Nb2MnCo3 in P63/mmc by DFT-LDA (remark: doubtful: the smearing may have much effect on the result) -> net magnetic moment 0.00 μB/formula unit
CaHf(BO₃)₂ in #148 by DFT (PBE) -> magnetic moment per formula unit 0.00 μB